DFT results

Fe8Al3 [R-3m] by DFT-PBEsol -> mean spin polarisation of a current that phonons alone scatter 75 %, largest spin polarisation along any direction of a current that phonons alone scatter 78 %, size of the mean spin polarisation of a current that phonons alone scatter 75 %, phonon-limited resistivity at 300 K along the best direction 16.21 μΩ cm